1. SrPbHf2O6 [Imm2], +0.75% biaxial strain in the (100) plane: r2SCAN+rVV10 calculated smallest valence-to-conduction band gap at the same k-point 4.181 eV
2. TlAl(BO3)2 [R-3]: r²SCAN energy above hull (E_hull) 0.0 meV atom⁻¹, cohesive energy 5.86 eV/atom, volumetric mass density 6.06 g cm⁻³, formation energy with SOC -2.335 eV/atom
3. C49 HfSi2 [Cmcm, No. 63]: r2SCAN with the coupling to phonons linear specific heat coefficient at the r2SCAN level 1.90 mJ/(mol K²)
4. BaAuAs [P63/mmc], electrons: r2SCAN + SOC (remark: The undoped crystal's own electrons and holes change the coefficient by 10 μV/K or more up to 10²⁰ per cm³ at 300 K, up to 10²⁰ at 600 K and up to 10²⁰ at 900 K, and the second set's often at heavier doping and lower temperature too. Those values, of which some even have their sign reversed, hang on the overlap, and on giving electrons and holes the same relaxation time. r2SCAN can close a real gap) Seebeck coefficient at 600 K and a carrier concentration of 1e+18 cm⁻³ -9 μV/K, Seebeck coefficient at 600 K and a carrier concentration of 1e+19 cm⁻³ -13 μV/K, Seebeck coefficient at 600 K and a carrier concentration of 1e+20 cm⁻³ -52 μV/K, Seebeck coefficient at 600 K and a carrier concentration of 1e+21 cm⁻³ -47 μV/K
5. Ba2CrNbO6 [P63/mmc]: r2SCAN+U shifted to the HSE06 gap direct absorption onset at α = 1 μm⁻¹ 3.40 eV, calculated E_onset − Eg 0.15 eV, direct absorption onset at α = 10 μm⁻¹ 3.57 eV, direct-transition absorption coefficient α(589 nm) 0.00 per μm, ideal solar cell efficiency η (thickness L = 0.5 μm, direct absorption) 1.7 %
6. Cs2TlAgBr4 [Cmcm, No. 63]: r2SCAN+rVV10 atomic volume 36.9 Å^3/atom
7. SrCuTeF (1 0 1) [P4/nmm, No. 129], Te-terminated, with CuF beneath, from the bulk band edges: HSE06 VBM depth below vacuum 4.84 eV
8. RuB2(001) grown on BiGaO3(010): r2SCAN+rVV10 closest atomic contact across the interface 2.11 Å, interfacial dipole 0.92 eV